DFT results

Q: What does r²SCAN give for Na5HCl2F2 (C2/m)?
A: The mean distance from F to its 6 nearest neighbours is 2.433 Å and the mean distance from Cl to its 6 nearest neighbours is 2.686 Å.